compound & space group & method & result \\
\hline
NbSbTe & P4/nmm & PBEsol+DMFT & linear specific heat coefficient γ 9.375 mJ/(mol K²) \\
Ni$_2$PtCu$_3$ & R$\bar{3}$m & DFT (r2SCAN) & formation energy relative to the convex hull 64 meV per atom; cohesive energy (E$_{coh}$) 4.49 eV per atom; total density of states (TDOS) at E$_F$ 0.69 per eV per atom; bare electronic specific heat coefficient γ 9.72 mJ/(mol K²); calculated density 11.7 g/cc; E$_{form}$ (SOC) -0.038 eV per atom \\
Cd$_4$Be$_3$Si$_3$O$_{12}$S & P$\bar{4}$3n & DFT (r2SCAN) & Cv (T = 50 K) 74 J/(mol K); Cv (T = 100 K) 161 J/(mol K); Cv (T = 200 K) 290 J/(mol K); Cv (T = 298 K) 380 J/(mol K); Cv (T = 600 K) 501 J/(mol K); Cv (T = 1000 K) 545 J/(mol K) \\
Sr$_2$Zn$_3$Ga$_4$Al & P$\bar{4}$m2 & DFT (r2SCAN) & formation energy relative to the convex hull 11 meV per atom; cohesive energy (E$_{coh}$) 2.72 eV per atom; total density of states (TDOS) at E$_F$ 0.30 per eV per atom; bare electronic specific heat coefficient γ 7.2 mJ/(mol K²); calculated density 5.54 g/cc \\
TiPd2Cu & P4/mmm & DFT (r2SCAN) & formation energy relative to the convex hull 60 meV per atom; cohesive energy (E$_{coh}$) 4.67 eV per atom; total density of states (TDOS) at E$_F$ 0.44 per eV per atom; bare electronic specific heat coefficient γ 4.12 mJ/(mol K²); calculated density 9.39 g/cc \\
AlIn$_2$N$_3$ & Imm2 & DFT (r2SCAN) & lowest q = 0 optical phonon frequency ν$_{opt}$ (minus sign if imaginary) 111.5 cm⁻¹; mean coefficient of linear thermal expansion at T = 300 K 3.569 ppm/°C; mode-averaged Grüneisen parameter at T = 300 K 0.786; constant-pressure heat capacity (Cp) at 300 K 108.54 J/(mol K); entropy at 298.15 K 108.66 J/(mol K) \\
GaAlBN3 & P1 & PET-MAD, harmonic, at constant volume, on a structure that the potential relaxed and DFT didn't & MLIP harmonic C$_V$(298 K) 84.6 J/(mol K) \\
Ni$_{12}$InSb$_3$ & P4/mmm & DFT (r2SCAN) & formation energy relative to the convex hull 34 meV per atom; cohesive energy (E$_{coh}$) 4.21 eV per atom; total density of states (TDOS) at E$_F$ 0.53 per eV per atom; bare electronic specific heat coefficient γ 19.8 mJ/(mol K²); calculated density 9.79 g/cc; E$_{form}$ (SOC) -0.093 eV per atom \\